| compound | space group | system | method | V_avg for Li intercalation [V] | theoretical specific capacity for lithium insertion [mAh/g] |
|---|---|---|---|---|---|
| Y₂Cr₃O₁₂ | C2, #5 | element: Li | r2SCAN+U | 2.87 | 99 |